crystal	theory	average linear thermal expansion coefficient at 300 K from r2SCAN+U in the full quasi-harmonic approximation [ppm/K]	r²SCAN+U fraction of the positive part of CTE(300 K) compensated by modes with γi < 0 [%]
wolframite NiWO4	r²SCAN+U	7.1	0.00